First-principles data

With r2SCAN, we obtain for infinite-layer CuCaO$_{2}$ (along: 0 0 1) an ideal tensile strength in the [001] direction of 35.2 GPa and an elongation at peak tensile stress of 44 %.